Computed values

| Formula | Space group | Method | Remark | Result |
|---|---|---|---|---|
| Na1 O1 Sb1 Zr1 | P4/nmm | DFT-r2SCAN | - | magnetic moment 0.00 μB per formula unit |
| H2 La2 Rb1 S2 | P3̄m1 | DFT-r2SCAN | - | total magnetic moment 0.00 μB/formula unit |
| AcPtH5 | P21 | DFT-r2SCAN | - | magnetic moment per formula unit 0.00 μB |
| strontium uranate (SrUO₄) | Cmmm | DFT-r2SCAN | - | magnetic moment per formula unit 0.00 μB |
| Ag1 Ce1 O1 | P4/nmm | DFT-PBEsol | another spin order may be lower | magnetic moment 0.78 μB per formula unit |
| Zr5GaSb3 | Cmcm | DFT-r2SCAN | - | magnetic moment per formula unit 0.00 μB |
| Am3 Ga4 La1 O12 | Pm | DFT-r2SCAN | - | total spin moment 18.0 μB/formula unit |
| C15 HfZn2 | Fd-3m | DFT-r2SCAN | - | net moment 1.07 μB/formula unit |
| Be1 Re2 Si3 | C222 | DFT-r2SCAN | - | magnetic moment 0.00 μB/formula unit |
| Cl4 Mn1 Sr1 | I4₁/a | r2SCAN+U | - | net moment per formula unit 0.00 μB |
| KSr2YPtZn3 | Cm | r2SCAN+rVV10 | - | net moment per formula unit 0.00 μB |
| Al1 La2 O6 Ru1 | R3̄ | DFT (LDA) | other calculations of this phase find no net moment | net magnetic moment 0.97 μB per formula unit |